DFT results

According to r2SCAN, K₂NaPdF₆ (I4/mmm) (bands: r2scan) has a bandwidth W of the frontier d manifold of 1.08 eV, a largest hopping integral in the frontier d bands of 0.039 eV and a spread of the on-site energies of the frontier d orbitals of 0.71 eV.
At the r2SCAN level, ScCrO4 (I41/amd) (bands: r2scan) shows a bandwidth W of the frontier d manifold of 1.19 eV, a largest hopping integral in the frontier d bands of 0.087 eV, a number of dimensions spanned by the strong hopping paths of 3 and a spread of the on-site energies of the frontier d orbitals of 0.07 eV.